Compound & Method & Remark & Result \\
\hline
Fm-3m NbC(100) on Pa-3 ZnSe2(100) & r²SCAN+rVV10 with HSE06 band edges & this method failed a lab check: a barrier's change between two metals on one substrate & n-type barrier height 0.57 eV; p-type barrier height 1.09 eV \\
cubic ZnS(110)/monoclinic AlGa$_3$N$_4$(010) [wurtzite (11-20)], fit 2 & r²SCAN+rVV10 with HSE06 band edges & - & valence band step from AlGa$_3$N$_4$ to ZnS 0.773 eV; conduction band step from AlGa$_3$N$_4$ to ZnS 0.445 eV \\